Simulation summary

compound; symmetry; functional; result
chalcopyrite CuGaS2; -; the study of doping limits (r²SCAN, against HSE06's band edges); "n-type doping limit (E_CBM − E_F) 0.71 eV; p-type doping limit relative to the valence band maximum -0.33 eV; lower of the n-type and p-type doping limits -0.33 eV"
Ag2Ga2TeS3; C2; the study of doping limits (r²SCAN, against HSE06's band edges); "n-type doping limit (E_CBM − E_F) 0.561 eV; p-type doping limit relative to the valence band maximum 0.18 eV"
CuZn2InSe4; I-42m; the study of doping limits (r²SCAN, against HSE06's band edges); "n-type doping limit (E_CBM − E_F) 0.17 eV; p-type doping limit relative to the valence band maximum 0.29 eV"
ordered In0.75Ga0.25P; P-43m; the study of doping limits (r²SCAN, against HSE06's band edges); "n-type doping limit (E_CBM − E_F) -0.61 eV; p-type doping limit relative to the valence band maximum -0.39 eV"
stannite Cu2ZnSiTe4; -; the study of doping limits (r²SCAN, against HSE06's band edges); "n-type doping limit (E_CBM − E_F) 0.67 eV; p-type doping limit relative to the valence band maximum -0.11 eV; max(n-type doping limit below CBM, p-type doping limit above VBM) 0.67 eV"
BaZrO3; P6_3/mmc; the study of doping limits (r²SCAN, against HSE06's band edges); "n-type doping limit (E_CBM − E_F) 0.04 eV; p-type doping limit relative to the valence band maximum 1.10 eV; lower of the n-type and p-type doping limits 0.04 eV"